{"compound": "PbCuScSe3", "space_group": "Cmcm", "method": "r2SCAN shifted to the HSE06 gap", "theoretical blueshift of the absorption onset from the bandgap [eV]": 0.43, "threshold energy for direct absorption of 10 per micrometer [eV]": 2.54, "coefficient of direct absorption for 589 nm light [per μm]": 1.8, "ideal solar cell efficiency for a 0.5 μm thick absorber with direct absorption only [%]": 17.2}
{"compound": "AgAu3Zn8", "space_group": "Fmmm", "method": "r²SCAN", "heat of formation [eV atom⁻¹]": -0.12}
{"compound": "BN", "space_group": "F-43m", "system": "C_B-Si_B associate", "method": "r²SCAN", "minimum computed energy of the pair at 3.61 Å relative to the pair at its shortest separation (total charge +2) [eV]": -0.26}
{"compound": "Ba3Al3N5", "space_group": "P-1", "method": "r2SCAN shifted to the HSE06 gap", "refractive index at 589 nm for light polarized at 43° to b": 2.33, "n (λ = 589 nm, E at 46° to a)": 2.40, "refractive index n for 589 nm light polarised at 33° to the c axis": 2.51}